Simulation summary

Zr₂ZnN [C2/m, monoclinic] by optPBE-vdW => unit cell volume (8 atoms) 131.1 Å³
Ba₃GeO₅ [P4/ncc, tetragonal] by DFT-r2SCAN => unit cell volume (36 atoms) 628.9 Å³